compound, space group, system, theory, remark, result
BaY2NiO5, Immm, -, r2SCAN+U shifted to the HSE06 gap, -, "direct absorption onset at α = 1 μm⁻¹ 4.59 eV; computed blueshift of the absorption onset from the bandgap 0.93 eV; direct absorption onset at α = 10 μm⁻¹ 5.07 eV; coefficient of direct absorption for 589 nm light 0.00 per μm; ideal solar cell efficiency η (thickness L = 0.5 μm, direct absorption) 0.0 %"
Ge1 Mg1 Na2 Se4, "I4̄2m, tetragonal", -, r2SCAN meta-GGA, -, EFG tensor eigenvalue V_zz for Se 32.7 ×10²¹ V/m²; EFG asymmetry (Se) 0.16
TlBiTe2, R-3m, electrons, HSE06 with spin–orbit coupling, -, Seebeck coefficient at 300 K and a carrier concentration of 1e+18 cm⁻³ -48 μV K⁻¹; Seebeck coefficient at 300 K and a carrier concentration of 1e+19 cm⁻³ -161 μV K⁻¹; Seebeck coefficient at 300 K and a carrier concentration of 1e+20 cm⁻³ -70 μV K⁻¹
Ba2SrV2O8, R3m, -, r2SCAN meta-GGA, -, electron effective mass 2.90 m_e
Bi2 Ge3 Te6, "R3m, rhombohedral", hole transport, HSE06 with spin–orbit coupling, -, Seebeck coefficient at 600 K and a carrier concentration of 1e+18 cm⁻³ -19 μV K⁻¹; Seebeck coefficient at 600 K and a carrier concentration of 1e+20 cm⁻³ 26 μV K⁻¹; Seebeck coefficient at 600 K and a carrier concentration of 1e+21 cm⁻³ 19 μV K⁻¹
Rb2CuTaSe4, Fddd, Cu vacancy, HSE06 hybrid DFT, further charges may be stable, charge-state transition level (+/-) referenced to the VBM 0.43 eV; charge-state transition level (+/-) under the CBM 2.47 eV
MoO3 on BiOI, -, -, r2SCAN+rVV10, "unreliable, as it has next to no gap", binding energy per unit area 8.26 meV/Å^2; separation between the two sheets 3.18 angstrom; interfacial dipole shift 0.513 eV
CsLa2AgSe4, Cmcm, -, r2SCAN+rVV10, -, formation energy relative to the convex hull 0.0 meV/atom; cohesive energy (E_coh) 4.73 eV/atom; crystal density 5.57 g cm⁻³
Dy5Si3C, P63/mcm, -, r2SCAN meta-GGA, -, Dy 5d electron count per atom (filled states) 2.0; Si 3p electron count per atom (filled states) 3.1; occupied Si 3p band centre relative to E_F -1.75 eV; C 2p electron count per atom (filled states) 3.2; occupied C 2p band centre relative to E_F -1.67 eV
Cr8 Nb3 Si8, "Pnma, orthorhombic", -, r2SCAN meta-GGA, -, Nb 4d electron count per atom (filled states) 4.5; occupied Nb 4d band centre relative to E_F -2.89 eV; Cr 3d electron count per atom (filled states) 5.2; occupied Cr 3d band centre relative to E_F -2.33 eV; Si 3p electron count per atom (filled states) 2.8; occupied Si 3p band centre relative to E_F -4.01 eV
As1 In1 Mn1, "P4/nmm, tetragonal", -, r2SCAN meta-GGA, -, crystal density 5.71 g cm⁻³; energy relative to competing phases 112 meV/atom; cohesive energy (E_coh) 3.05 eV/atom; D(E_F) 0.20 per eV per atom
ordered Ba₂.₅Ca₀.₅Au₂, "C2/m, monoclinic", -, r2SCAN meta-GGA, -, average QTAIM charge of Ba 0.91 e; average QTAIM charge of Ca 1.43 e; average QTAIM charge of Au -1.49 e
BaNiF₄ (barium nickel tetrafluoride), "Cmc2₁, orthorhombic", -, DFT (PBEsol), in its own antiferromagnetic order, magnetic moment 0.00 μB per atom
CsEuVS4, P21/m, -, r2SCAN+rVV10, -, m_h* (∥ b) 23 m_e; hole effective mass along the a axis 37 m_e
Pt2 Si2 Y1, "P4/nmm, tetragonal", "(001) slab, Pt termination above 2 Si and, on the other side, Y termination above Si", r2SCAN meta-GGA, -, mean specific surface energy 1.91 J m-2; directionally averaged mean tensile surface stress f 1.5 N/m
V3Mo8, C2/m, -, r2SCAN meta-GGA, -, elastic stiffness constant C46 -0.6 GPa
Ge2SiS6, Ibam, -, r2SCAN with spin–orbit coupling, -, intrinsic carrier concentration at 900 K 1e+15 per cm³
C₈H₁₂O₈Si, "P4̄2₁c, tetragonal", -, r2SCAN+rVV10, -, O 2p electron count per atom (filled states) 4.7; VBM-referenced center of mass of the occupied O 2p partial DOS -3.30 eV
Al5 Co6 Hf1, "Cmmm, orthorhombic", -, r2SCAN meta-GGA, -, Hf 5d electron count per atom (filled states) 3.3; occupied Hf 5d band centre relative to E_F -3.17 eV; Co 3d electron count per atom (filled states) 8.0; occupied Co 3d band centre relative to E_F -2.03 eV; Al 3p electron count per atom (filled states) 2.4; occupied Al 3p band centre relative to E_F -4.10 eV
B3 Ir1, "P6̄m2, hexagonal", -, r2SCAN meta-GGA, -, ρλ along the worst axis 11.5 ×10⁻¹⁶ Ω m²
SrRuO₃ (monostrontium ruthenate), "P2₁/m, monoclinic", "(001) slab, O termination above Sr", r2SCAN meta-GGA, -, filled surface-state position with respect to the VB maximum 0.17 eV; isotropic surface stress f (tensile positive) 0.4 N/m
SnO, Cmce, -, r2SCAN+rVV10, -, max. EO coefficient r_ij 0.00 pm/V; maximum electro-optic figure of merit n³r 0.00 pm/V; maximum electro-optic figure of merit n³r/ε (ε along the field) 0.00 pm/V
C₄H₅AgN₄S₂, "P1̄, triclinic", -, r2SCAN+rVV10 shifted to the HSE06 gap, -, "direct absorption onset at α = 1 μm⁻¹ 4.14 eV; computed blueshift of the absorption onset from the bandgap 0.01 eV; direct absorption onset at α = 10 μm⁻¹ 4.18 eV; coefficient of direct absorption for 589 nm light 0.00 per μm; ideal solar cell efficiency η (thickness L = 0.5 μm, direct absorption) 0.0 %"
GaN with an Al₀.₅P₀.₅O₁.₄₅N₀.₃₆ overlayer, -, -, r2SCAN with hybrid band edges, a learned potential made the glass, VBO (barrier for holes from the semiconductor into the insulator) 0.800 eV
F8 Hg2 K1, "P1̄, triclinic", -, r2SCAN meta-GGA, -, maximum sphere-projected spin moment 0.16 Bohr magnetons
Ba3 O1 Te2, "Pnma, orthorhombic", 600 K, r2SCAN+rVV10, -, cutoff frequency for 50% of the phonon heat transport in 100 nm grains 36 cm^-1; cutoff frequency for 90% of the phonon heat transport in 100 nm grains 107 cm^-1
Sc6CuSb2, P-62m, -, r2SCAN meta-GGA, -, ρλ along the worst axis 50.6 ×10⁻¹⁶ Ω m²; degree of spin polarization of the current 52 %
Ag1 Ga2 Li1 Te4, "I4̄, tetragonal", 300 K, r2SCAN+rVV10, -, cubic anharmonic force as a percentage of the harmonic force at classical thermal displacements 22; Γ_4ph as a percentage of Γ_total for heat-carrying phonons 26; 100 × κ_C/(κ_P + κ_C) 2
Y5Mg4Ag, P4/mmm, -, r2SCAN meta-GGA, -, magnetic moment 0.02 μB per atom
Co₃B (tricobalt boride), "Pnma, orthorhombic", "(010) slab, a half-occupied layer of Co termination above Co", r2SCAN meta-GGA, -, work function 4.48 eV
B2 C1 S1, "I4̄2d, tetragonal", "(102) slab, B termination above B₂C₂S₂, from the bulk band edges", HSE06 hybrid DFT, -, surface IP 5.94 eV
Pd2 Te2 Y7, "Imm2, orthorhombic", -, r2SCAN meta-GGA, -, Y 4d electron count per atom (filled states) 2.0; occupied Y 4d band centre relative to E_F -1.75 eV; Pd 4d electron count per atom (filled states) 9.2; occupied Pd 4d band centre relative to E_F -3.55 eV; Te 5s electron count per atom (filled states) 1.6; occupied Te 5s band centre relative to E_F -12.43 eV